Computed values

Task: estimate the PET-OMAD-S (machine-learned potential) result for gamma-TiAl.
Answer: coefficient of linear expansion at 300 K averaged over the three principal axes 9.961 ×10⁻⁶ K⁻¹, average Grüneisen parameter at 300 K 1.366, constant-pressure heat capacity at 300 K 45.14 J/(mol K) and entropy S at T = 298.15 K 48.58 J/(mol K)
Measurements on TiAl (δ) find a standard entropy of 52.3 J/(mol K) (298 K). Measurements on TiAl (γ, P4/mmm) find a linear thermal expansion coefficient of 11 10⁻⁶/K (polycrystal, 300 K).

Q: What does PET-OMAD-S (machine-learned potential) give for tetragonal YLuPt2Sb2 (No. 115)?
A: The coefficient of linear expansion at 300 K averaged over the three principal axes is 7.853 ×10⁻⁶ K⁻¹, the average Grüneisen parameter at 300 K is 1.407, the constant-pressure heat capacity at 300 K is 146.34 J/(mol K) and the entropy S at T = 298.15 K is 239.34 J/(mol K).

Task: estimate the PET-OMAD-S (machine-learned potential) result for ZnCd3Se4 (P-43m).
Answer: coefficient of linear expansion at 300 K averaged over the three principal axes 3.933 ×10⁻⁶ K⁻¹, average Grüneisen parameter at 300 K 0.426, constant-pressure heat capacity at 300 K 192.16 J/(mol K) and entropy S at T = 298.15 K 330.56 J/(mol K)

Q: What does DFT-PBEsol give for SrMg2Sb2 (C2/m)?
A: The coefficient of linear expansion at 300 K averaged over the three principal axes is 13.57 ×10⁻⁶ K⁻¹, the average Grüneisen parameter at 300 K is 1.244, the constant-pressure heat capacity at 300 K is 120.65 J/(mol K) and the entropy S at T = 298.15 K is 189.15 J/(mol K).

Q: What does PET-OMAD-S (machine-learned potential) give for rock-salt BaO (No. 225)?
A: The coefficient of linear expansion at 300 K averaged over the three principal axes is 17.81 ×10⁻⁶ K⁻¹, the average Grüneisen parameter at 300 K is 2.063, the constant-pressure heat capacity at 300 K is 48.70 J/(mol K) and the entropy S at T = 298.15 K is 74.84 J/(mol K).
In the lab, it shows a linear thermal expansion coefficient of 12.8 10⁻⁶/K (NaCl type, mean coefficient on heating, labelled alpha-1000), a Grüneisen parameter of 1.56, a heat capacity of 47.78 J/(mol K) and a standard entropy of 72.07 J/(mol K) (298 K).

Task: estimate the PET-OMAD-S (machine-learned potential) result for rhombohedral Ba3Al3SiGe2H3 (No. 146).
Answer: coefficient of linear expansion at 300 K averaged over the three principal axes 14.64 ×10⁻⁶ K⁻¹, average Grüneisen parameter at 300 K 1.298, constant-pressure heat capacity at 300 K 230.2 J/(mol K) and entropy S at T = 298.15 K 321.0 J/(mol K)

Task: estimate the PET-OMAD-S (machine-learned potential) result for orthorhombic Li5Mg3 (No. 65).
Answer: coefficient of linear expansion at 300 K averaged over the three principal axes 33.61 ×10⁻⁶ K⁻¹, average Grüneisen parameter at 300 K 1.166, constant-pressure heat capacity at 300 K 187.04 J/(mol K) and entropy S at T = 298.15 K 220.16 J/(mol K)

Q: What does DFT-PBE give for rock-salt CsI?
A: The coefficient of linear expansion at 300 K averaged over the three principal axes is 43.23 ×10⁻⁶ K⁻¹, the average Grüneisen parameter at 300 K is 1.582, the constant-pressure heat capacity at 300 K is 52.74 J/(mol K) and the entropy S at T = 298.15 K is 130.08 J/(mol K).
When CsI (CsCl structure, Pm-3m) is measured, the Grüneisen parameter is 2.01 (high-temperature limit). When CsI (Pm-3m) is measured, the linear thermal expansion coefficient is 50 10⁻⁶/K (298 to 323 K), the heat capacity is 52.8 J/(mol K) (298 K) and the standard entropy is 127 J/(mol K) (298 K).

Q: What does PET-OMAD-S (machine-learned potential) give for cubic ordered InSb0.75As0.25 (No. 215)?
A: The coefficient of linear expansion at 300 K averaged over the three principal axes is 7.035 ×10⁻⁶ K⁻¹, the average Grüneisen parameter at 300 K is 0.762, the constant-pressure heat capacity at 300 K is 48.42 J/(mol K) and the entropy S at T = 298.15 K is 86.04 J/(mol K).

Q: What does PET-OMAD-S (machine-learned potential) give for cubic ScNi (No. 221) (at 12 GPa)?
A: The coefficient of linear expansion at 300 K averaged over the three principal axes is 8.340 ×10⁻⁶ K⁻¹, the average Grüneisen parameter at 300 K is 1.423, the constant-pressure heat capacity at 300 K is 46.86 J/(mol K) and the entropy S at T = 298.15 K is 62.00 J/(mol K).

Task: estimate the DFT-PBEsol result for monoclinic ordered Cs1.5Rb0.5PdC2 (No. 8).
Answer: coefficient of linear expansion at 300 K averaged over the three principal axes 20.31 ×10⁻⁶ K⁻¹, average Grüneisen parameter at 300 K 1.198, constant-pressure heat capacity at 300 K 108.10 J/(mol K) and entropy S at T = 298.15 K 190.75 J/(mol K)

Task: estimate the DFT-PBEsol result for tetragonal ordered LaSb0.5P0.5 (No. 123).
Answer: coefficient of linear expansion at 300 K averaged over the three principal axes 11.37 ×10⁻⁶ K⁻¹, average Grüneisen parameter at 300 K 1.694, constant-pressure heat capacity at 300 K 48.96 J/(mol K) and entropy S at T = 298.15 K 78.42 J/(mol K)